First-principles data

Experiment gives U3Si (I4/mcm) a formation enthalpy of -22 kcal/mol (298 K). BLYP predicts that tetragonal U3Si has a formation energy from the elements of -0.18 eV/atom.

r2SCAN predicts that ScCrCo2Sb2 (scandium chromium cobalt antimonide) (space group Pmn21, no. 31) has a formation energy from the elements of -0.33 eV/atom.